Computed values

- Nb2SeS2 (C2221), no spin: r2SCAN+rVV10 theoretical density 5.81 g/cm^3, atomization energy per atom 5.68 eV per atom, D(E$_{F}$) 0.748 per eV per atom